At the G₀W₀@r²SCAN (with r²SCAN's spin-orbit coupling added) level, Ag2BeSnS4 (space group I-4) shows a theoretical direct QP gap (G₀W₀+SOC) of 2.14 eV and a lowest direct bandgap relative to the fundamental bandgap (one-shot GW with spin-orbit interaction) of 0.00 eV.

According to G₀W₀@r²SCAN (with r²SCAN's spin-orbit coupling added), KGaTe2 (space group I-42d) has a theoretical direct QP gap (G₀W₀+SOC) of 2.42 eV and a lowest direct bandgap relative to the fundamental bandgap (one-shot GW with spin-orbit interaction) of 0.00 eV.

According to G₀W₀@r²SCAN (with r²SCAN's spin-orbit coupling added), YAg3Se3 (space group R-3) has a theoretical direct QP gap (G₀W₀+SOC) of 1.56 eV and a lowest direct bandgap relative to the fundamental bandgap (one-shot GW with spin-orbit interaction) of 0.00 eV.

According to G₀W₀@r²SCAN (with r²SCAN's spin-orbit coupling added), Rb4Nb4Mo3O14 (space group P-6) has a theoretical direct QP gap (G₀W₀+SOC) of 2.37 eV and a lowest direct bandgap relative to the fundamental bandgap (one-shot GW with spin-orbit interaction) of 0.42 eV.

At the G₀W₀@r²SCAN (with r²SCAN's spin-orbit coupling added) level, Mg2ZnS3 (space group Cc) shows a theoretical direct QP gap (G₀W₀+SOC) of 4.82 eV and a lowest direct bandgap relative to the fundamental bandgap (one-shot GW with spin-orbit interaction) of 0.00 eV.

According to G₀W₀@r²SCAN (with r²SCAN's spin-orbit coupling added), CaInO(BO3) (space group Pnma) has a theoretical direct QP gap (G₀W₀+SOC) of 5.52 eV and a lowest direct bandgap relative to the fundamental bandgap (one-shot GW with spin-orbit interaction) of 0.00 eV.

At the G₀W₀@r²SCAN (with r²SCAN's spin-orbit coupling added) level, Sc4TeS5 (space group C2) shows a theoretical direct QP gap (G₀W₀+SOC) of 2.41 eV and a lowest direct bandgap relative to the fundamental bandgap (one-shot GW with spin-orbit interaction) of 0.19 eV.

According to G₀W₀@r²SCAN, NaScS2 (space group R-3m) has a theoretical direct QP gap (G₀W₀+SOC) of 4.36 eV and a lowest direct bandgap relative to the fundamental bandgap (one-shot GW with spin-orbit interaction) of 0.92 eV.

At the G₀W₀@r²SCAN (with r²SCAN's spin-orbit coupling added) level, Ag2InGaTe4 (space group I-4) shows a theoretical direct QP gap (G₀W₀+SOC) of 0.93 eV and a lowest direct bandgap relative to the fundamental bandgap (one-shot GW with spin-orbit interaction) of 0.00 eV.

According to G₀W₀@r²SCAN (with r²SCAN's spin-orbit coupling added), Bi2O3 (space group R-3c) has a theoretical direct QP gap (G₀W₀+SOC) of 3.57 eV and a lowest direct bandgap relative to the fundamental bandgap (one-shot GW with spin-orbit interaction) of 0.51 eV.

According to G₀W₀@r²SCAN (with r²SCAN's spin-orbit coupling added), Hg3BeTe4 (space group P-43m) has a theoretical direct QP gap (G₀W₀+SOC) of 0.59 eV and a lowest direct bandgap relative to the fundamental bandgap (one-shot GW with spin-orbit interaction) of 0.00 eV.